Simulation summary

At the DFT-r2SCAN level, trigonal RbAu3Se2 (space group P-3m1, no. 164) shows a density of 7.77 g/cm³, an energy above competing phases of -23 meV/atom and a cohesive energy of 3.18 eV/atom.

According to r2SCAN+D4, triclinic ordered SeBr1.5Cl1.5 (space group P-1, no. 2) has a density of 3.53 g/cm³ and an energy above competing phases of 34 meV/atom.

At the DFT-r2SCAN level, hexagonal MoCrB4 (space group P6_3mc, no. 186) shows a density of 6.26 g/cm³, a cohesive energy of 6.03 eV/atom and a states at Fermi level of 0.296 per eV per atom.

According to DFT-r2SCAN, orthorhombic CeMg2Ni (space group Cmcm, no. 63) has a density of 4.77 g/cm³, an energy above competing phases of 34 meV/atom, a cohesive energy of 3.18 eV/atom and a states at Fermi level of 0.81 per eV per atom.

According to DFT-PBE, orthorhombic Ni2MnF6 (space group Cmmm, no. 65) has a density of 4.37 g/cm³, an energy above competing phases of 22 meV/atom and a cohesive energy of 4.18 eV/atom.

According to DFT-PBE, rhombohedral Cs3MoF6 (space group R-3m, no. 166) has a density of 2.54 g/cm³, an energy above competing phases of 61 meV/atom and a cohesive energy of 4.10 eV/atom.

According to r2SCAN+rVV10, tetragonal USbTe (space group P4/nmm, no. 129) has a density of 9.36 g/cm³, an energy above competing phases of -141 meV/atom, a cohesive energy of 4.69 eV/atom and a states at Fermi level of 0.63 per eV per atom.

According to DFT-PBE, CsNdZnTe3 (space group Cmcm) has a density of 5.10 g/cm³ and an energy above competing phases of -12 meV/atom. In the lab, it shows a density of 5.45 g/cm³ (orthorhombic, 153 K, calculated from X-ray cell).

At the DFT-r2SCAN level, orthorhombic LiNiGe (space group Pnma, no. 62) shows a density of 5.44 g/cm³, a cohesive energy of 3.74 eV/atom and a states at Fermi level of 0.32 per eV per atom.

At the r2SCAN+rVV10 level, K2Ni3O4 (space group R-3m) shows a density of 4.11 g/cm³, an energy above competing phases of 38 meV/atom and a cohesive energy of 4.38 eV/atom.

According to r2SCAN+U, AgFe2OF5 (space group Pmma) has a density of 4.78 g/cm³ and an energy above competing phases of 26 meV/atom.

According to DFT-r2SCAN, rhombohedral Sr3(AsO4)2 (space group R-3m, no. 166) has a density of 4.96 g/cm³, an energy above competing phases of -162 meV/atom and a cohesive energy of 5.12 eV/atom.